formula; space group; case; method; result
YAgTe2; P-421m; (101) surface, ending in Te over AgTe; r2SCAN+rVV10; surface energy γ 0.6 J/m^2
monoclinic Al₂Ge₂O₇ (111̄)/hexagonal SrP (101̄0) heterointerface; -; -; r2SCAN+rVV10 with HSE06 band edges; "valence band lineup (film measured from the substrate) -4.47 eV; conduction band lineup (film measured from the substrate) 0.0487 eV"
tetragonal Ga₂GeS(102) slab; I4̄2d, #122; -; r2SCAN+rVV10; surface energy γ 0.8 J/m^2
Lu2TiO5; Cmcm; -; HSE; volume 14 Å³ per atom